Within r²SCAN, CuPdSe (C2/m) (remark: metallic, and in good metals electrons carry most of the heat) is found to have a bulk over shear modulus of 4.13, a longitudinal sound speed of 3.94 km/s, a transverse sound speed of 1.69 km/s, a mean sound speed of 1.91 km/s, a Debye temperature of 224 K and a minimum lattice thermal conductivity of 0.63 W/(m K).

the sodium barium gold oxide NaBa3AuO6 (#167) was studied in r²SCAN, where its bulk over shear modulus equals 1.99, its longitudinal sound speed equals 4.73 km/s, its transverse sound speed equals 2.59 km/s, its mean sound speed equals 2.89 km/s, its Debye temperature equals 340 K and its minimum lattice thermal conductivity equals 0.86 W/(m K).

Cu8O7 (I-4m2) was studied in r²SCAN (remark: metallic, and in good metals electrons carry most of the heat), where its bulk over shear modulus equals 5.93, its longitudinal sound speed equals 5.22 km/s, its transverse sound speed equals 1.94 km/s, its mean sound speed equals 2.20 km/s, its Debye temperature equals 293 K and its minimum lattice thermal conductivity equals 1.0 W/(m K).

Within r²SCAN, filled skutterudite YbFe4Sb12 (remark: metallic, and in good metals electrons carry most of the heat) is found to have a bulk over shear modulus of 1.36, a longitudinal sound speed of 4.30 km/s, a transverse sound speed of 2.62 km/s, a mean sound speed of 2.89 km/s, a Debye temperature of 304 K and a minimum lattice thermal conductivity of 0.66 W/(m K). In the lab, it shows a Debye temperature of 190 K (filled skutterudite, polycrystal, calorimetric, fit between 5 and 15 K).

Within r2SCAN+rVV10, Zn2InBi2 (I4/mmm) (remark: metallic, and in good metals electrons carry most of the heat) is found to have a bulk over shear modulus of 3.65, a longitudinal sound speed of 2.43 km/s, a transverse sound speed of 1.09 km/s, a mean sound speed of 1.23 km/s, a Debye temperature of 124 K and a minimum lattice thermal conductivity of 0.29 W/(m K).

La2Ir3InGa4 intermetallic (#115) was studied in r²SCAN (remark: metallic, and in good metals electrons carry most of the heat), where its bulk over shear modulus equals 5.00, its longitudinal sound speed equals 3.86 km/s, its transverse sound speed equals 1.53 km/s, its mean sound speed equals 1.74 km/s, its Debye temperature equals 191 K and its minimum lattice thermal conductivity equals 0.53 W/(m K).

MnNi2Rh (P4/mmm) was studied in r²SCAN (remark: metallic, and in good metals electrons carry most of the heat), where its bulk over shear modulus equals 2.12, its longitudinal sound speed equals 5.50 km/s, its transverse sound speed equals 2.96 km/s, its mean sound speed equals 3.30 km/s, its Debye temperature equals 428 K and its minimum lattice thermal conductivity equals 1.2 W/(m K).

Within r²SCAN, Ca2ZnIn5 intermetallic (#139) (remark: metallic, and in good metals electrons carry most of the heat) is found to have a bulk over shear modulus of 1.50, a longitudinal sound speed of 3.70 km/s, a transverse sound speed of 2.20 km/s, a mean sound speed of 2.43 km/s, a Debye temperature of 249 K and a minimum lattice thermal conductivity of 0.53 W/(m K).

the sodium molybdenum selenide NaMo3Se3 (#176) was studied in r²SCAN, where its bulk over shear modulus equals 2.00, its longitudinal sound speed equals 3.33 km/s, its transverse sound speed equals 1.82 km/s, its mean sound speed equals 2.03 km/s, its Debye temperature equals 218 K and its minimum lattice thermal conductivity equals 0.50 W/(m K).

LaMgCuIn intermetallic (#216) was studied in r²SCAN (remark: metallic, and in good metals electrons carry most of the heat), where its bulk over shear modulus equals 2.82, its longitudinal sound speed equals 3.76 km/s, its transverse sound speed equals 1.84 km/s, its mean sound speed equals 2.07 km/s, its Debye temperature equals 215 K and its minimum lattice thermal conductivity equals 0.50 W/(m K).

Within r2SCAN+rVV10, AgInGeSe4 (I-4) is found to have a bulk over shear modulus of 2.47, a longitudinal sound speed of 3.07 km/s, a transverse sound speed of 1.58 km/s, a mean sound speed of 1.76 km/s, a Debye temperature of 174 K and a minimum lattice thermal conductivity of 0.38 W/(m K).

Ca4RhAu2 (R-3m) was studied in r²SCAN (remark: metallic, and in good metals electrons carry most of the heat), where its bulk over shear modulus equals 2.17, its longitudinal sound speed equals 3.52 km/s, its transverse sound speed equals 1.88 km/s, its mean sound speed equals 2.10 km/s, its Debye temperature equals 213 K and its minimum lattice thermal conductivity equals 0.47 W/(m K).

Pd9Bi2Sb (P4/mmm) was studied in r²SCAN (remark: metallic, and in good metals electrons carry most of the heat), where its bulk over shear modulus equals 5.33, its longitudinal sound speed equals 3.84 km/s, its transverse sound speed equals 1.49 km/s, its mean sound speed equals 1.69 km/s, its Debye temperature equals 195 K and its minimum lattice thermal conductivity equals 0.57 W/(m K).

Sc(OH)3 (R-3) was studied in r²SCAN, where its bulk over shear modulus equals 1.49, its longitudinal sound speed equals 7.45 km/s, its transverse sound speed equals 4.43 km/s, its mean sound speed equals 4.91 km/s, its Debye temperature equals 711 K and its minimum lattice thermal conductivity equals 2.2 W/(m K).

Within r²SCAN, Ta5Ga2Sn intermetallic (#140) (remark: metallic, and in good metals electrons carry most of the heat) is found to have a bulk over shear modulus of 1.95, a longitudinal sound speed of 4.87 km/s, a transverse sound speed of 2.68 km/s, a mean sound speed of 2.99 km/s, a Debye temperature of 344 K and a minimum lattice thermal conductivity of 0.85 W/(m K).

Within r2SCAN+rVV10, Y5Sb3S (#193) (remark: metallic, and in good metals electrons carry most of the heat) is found to have a bulk over shear modulus of 1.59, a longitudinal sound speed of 4.85 km/s, a transverse sound speed of 2.84 km/s, a mean sound speed of 3.15 km/s, a Debye temperature of 320 K and a minimum lattice thermal conductivity of 0.68 W/(m K).

Within r²SCAN, SrY2AgAu2In3 (#38) (remark: metallic, and in good metals electrons carry most of the heat) is found to have a bulk over shear modulus of 2.15, a longitudinal sound speed of 3.70 km/s, a transverse sound speed of 1.98 km/s, a mean sound speed of 2.21 km/s, a Debye temperature of 229 K and a minimum lattice thermal conductivity of 0.51 W/(m K).

LaMg2Pd4Al intermetallic (#166) was studied in r²SCAN (remark: metallic, and in good metals electrons carry most of the heat), where its bulk over shear modulus equals 3.66, its longitudinal sound speed equals 4.11 km/s, its transverse sound speed equals 1.84 km/s, its mean sound speed equals 2.08 km/s, its Debye temperature equals 234 K and its minimum lattice thermal conductivity equals 0.62 W/(m K).

the barium vanadium oxide BaV7O9 (#123) was studied in r2SCAN+U (remark: metallic, and in good metals electrons carry most of the heat), where its bulk over shear modulus equals 1.52, its longitudinal sound speed equals 7.50 km/s, its transverse sound speed equals 4.44 km/s, its mean sound speed equals 4.92 km/s, its Debye temperature equals 653 K and its minimum lattice thermal conductivity equals 1.8 W/(m K).

Within r²SCAN, Ti7Ga2 intermetallic (#164) (remark: metallic, and in good metals electrons carry most of the heat) is found to have a bulk over shear modulus of 2.23, a longitudinal sound speed of 5.72 km/s, a transverse sound speed of 3.03 km/s, a mean sound speed of 3.38 km/s, a Debye temperature of 396 K and a minimum lattice thermal conductivity of 1.0 W/(m K).

Mg8Ir2In intermetallic (#12) was studied in r²SCAN (remark: metallic, and in good metals electrons carry most of the heat), where its bulk over shear modulus equals 2.50, its longitudinal sound speed equals 3.81 km/s, its transverse sound speed equals 1.95 km/s, its mean sound speed equals 2.18 km/s, its Debye temperature equals 236 K and its minimum lattice thermal conductivity equals 0.56 W/(m K).

the manganese zirconium sulfide Mn2Zr3S8 (#12) was studied in r²SCAN, where its bulk over shear modulus equals 2.10, its longitudinal sound speed equals 5.05 km/s, its transverse sound speed equals 2.73 km/s, its mean sound speed equals 3.04 km/s, its Debye temperature equals 325 K and its minimum lattice thermal conductivity equals 0.75 W/(m K).

Within r²SCAN, Mg4Ag3Bi (R-3m) (remark: metallic, and in good metals electrons carry most of the heat) is found to have a bulk over shear modulus of 2.96, a longitudinal sound speed of 3.52 km/s, a transverse sound speed of 1.70 km/s, a mean sound speed of 1.91 km/s, a Debye temperature of 207 K and a minimum lattice thermal conductivity of 0.51 W/(m K).

Sr2ScIr4Ge3 (P-4m2) was studied in r²SCAN (remark: metallic, and in good metals electrons carry most of the heat), where its bulk over shear modulus equals 2.33, its longitudinal sound speed equals 4.39 km/s, its transverse sound speed equals 2.29 km/s, its mean sound speed equals 2.57 km/s, its Debye temperature equals 285 K and its minimum lattice thermal conductivity equals 0.69 W/(m K).